Simulation summary

Crystal, Space group, System, Functional, Result
CuHf2Ir, P4/mmm, -, DFT-r2SCAN, heat of formation -0.6 eV atom⁻¹
NaVO2, R-3m, -, r2SCAN+U, calculated E_g (direct) 1.45 eV
lautite (CuAsS), Pnma, -, DFT-r2SCAN, vibrational free energy at 50 K 35 meV atom⁻¹; vibrational free energy at 100 K 31 meV atom⁻¹; vibrational free energy at 200 K 13 meV atom⁻¹; vibrational free energy at 298 K -15 meV atom⁻¹; vibrational free energy at 600 K -144 meV atom⁻¹; vibrational free energy at 1000 K -375 meV atom⁻¹
ScGa3N4, Cm, interstitial H, DFT-HSE06, transition level ε(-1/+1) measured from the VBM 2.80 eV; transition level ε(-1/+1) measured down from the CBM 0.59 eV
CaNpO6Ti, P-31c, -, DFT-r2SCAN, calculated VBM–CBM gap 1.9 eV
C27H33N3O5, P1, -, r2SCAN+rVV10, heat of formation -0.2 eV atom⁻¹
FeCo7Ni2, P3m1, -, PBEsol+DMFT, long-time d-shell moment in the paramagnet (maximum over sites) 1.494 μ_B; largest instantaneous d-shell magnetic moment 2.256 μ_B
Sc6Zr2O, C2/m, -, DFT-r2SCAN, average volume per atom 21 Å^3/atom
Pt3Rh2V3, Immm, -, DFT-r2SCAN, ⟨q_Bader⟩(V) 1.24 e; ⟨q_Bader⟩(Rh) -0.39 e; ⟨q_Bader⟩(Pt) -0.98 e
Zn22Zr, Fd-3m, -, DFT-r2SCAN, Zr-4d N(E_F) per eV per Zr atom 0.65; Zn-3d N(E_F) per eV per Zn atom 0.004
Cu2GaInSe4, I-4, -, DFT-PBEsol, frequency of the lowest Γ-point optical mode (negative values denote imaginary frequencies) 48.83 cm-1; mean high-frequency relative permittivity 8.098; n_∞ (orientational average) 2.846
AlC4Hf12Mg3N12, Im-3m, -, DFT-r2SCAN, net magnetization 0.0 μB/atom